DFT results

* SrPdZn (space group Pnma, No. 62): HSE06 cell volume 274.1 Å³, number of formula units Z 4, volume per atom 22.84 Å³
* FeV2O6 (space group C2/c): r2SCAN+U unit-cell volume 1002 Å³, number of formula units Z 8
* Sc$_{2}$TaNbRu$_{4}$Si$_{4}$ (space group Pm, No. 6): PET-MAD-S 1.6 (machine-learned potential) volume of the conventional unit cell 182.1 Å³, number of formula units Z 1, volume per atom 15.17 Å³
* Na$_{4}$TlRh$_{3}$O$_{8}$ (space group R$\bar{3}$m, No. 166): r²SCAN unit cell volume (hexagonal axes, Z = 3) 548.2 Å³
* AlB2-type yttrium diboride (space group P6/mmm, No. 191): PBE volume of the conventional unit cell 36.26 Å³, number of formula units Z 1
* fluorite-type Al$_{2}$Au: PBEsol unit cell volume (Z = 4) 217.3 Å³
* Ti$_{2}$SeS$_{2}$ (space group Cmc2$_{1}$, No. 36): r2SCAN+rVV10 unit-cell volume (Z = 8) 726.0 Å³
* SnGeSiTe$_{6}$ (space group Cc, No. 9): SevenNet-0 (machine-learned potential) (remark: doubtful: it relaxed to a cell whose proportions differ from the given one's by over 8%) volume of the unit cell 1344 Å³, number of atoms in the cell 36, volume per atom 37.35 Å³